Q: What does SevenNet-l3i5+D3(BJ) (machine-learned potential) give for SOI₂ (P2₁/m, #11)?
A: The unit cell volume (Z = 2) is 234.4 Å³.